With r2SCAN, we obtain for the 237Np Mössbauer spectrum of triclinic Ag₂Br₈NpPb (space group P-1) a Np Mössbauer isomer shift with respect to NpAl₂ of -1 mm/s.